DFT-PBEsol run on monoclinic LuYC3N6 (Cm, no. 8) finished: volume of the conventional unit cell (22 atoms) = 267.6 Å³